Computed values

Within r²SCAN, SrAl2HfO6 (space group P4/mmm) is found to have a conventional cell volume of 99.26 Å³ and a number of formula units Z of 1. Pb2Cd2SeTe3 (space group Pmmm) was studied in r²SCAN, where its conventional cell volume equals 241.4 Å³ and its number of formula units Z equals 1. Pb4GeSn3 (space group Cmm2) was studied in GGA-PBEsol, where its conventional cell volume equals 581.7 Å³, its number of formula units Z equals 2 and its volume per atom equals 36.35 Å³. Within r²SCAN, Ru6In5P (space group Immm) is found to have a conventional cell volume of 378.2 Å³, a number of atoms in the cell of 24 and a volume per atom of 15.76 Å³. V4Mn5 (space group I4/mmm) was studied in PET-OMat-S (machine-learned potential), where its conventional cell volume (18 atoms) equals 212.1 Å³ and its volume per atom equals 11.78 Å³. Within r²SCAN, Ra2MgF6 (space group I4/mmm) is found to have a conventional cell volume of 283.7 Å³ and a number of formula units Z of 2. Cu2GaBSe4 (space group Ama2) was studied in r²SCAN, where its conventional cell volume (Z = 4) equals 621.4 Å³ and its volume per atom equals 19.42 Å³. Within GGA-PBEsol, WRh4 (space group I4/mmm) is found to have a conventional cell volume (Z = 2) of 139.5 Å³. Within HSE, BeHg2Se2Te (space group Imm2) is found to have a conventional cell volume of 318.1 Å³ and a number of formula units Z of 2. Mg5Ni6Ga (space group Immm) was studied in r²SCAN, where its conventional cell volume (24 atoms) equals 320.6 Å³. SrAl2O4 (space group P6122) was studied in r²SCAN, where its conventional cell volume (Z = 6) equals 574.6 Å³. Within HSE, Pt3AuZn2 (space group P4/mmm) is found to have a conventional cell volume of 89.74 Å³ and a number of atoms in the cell of 6. InGa2SbAs2 (space group Imm2) was studied in HSE, where its conventional cell volume (Z = 2) equals 320.2 Å³ and its volume per atom equals 26.69 Å³. CsLuO2 (space group R-3m) was studied in r²SCAN, where its conventional cell volume (hexagonal axes) equals 213.5 Å³ and its number of formula units Z equals 3. Within PET-OMat-S (machine-learned potential), GeAs2S2Te2 (space group Cm) is found to have a conventional cell volume of 807.2 Å³ and a number of atoms in the cell of 28. Within r2SCAN+D4, 1T-HfSe2 (space group P-3m1) is found to have a conventional cell volume of 77.19 Å³ and a number of atoms in the cell of 3.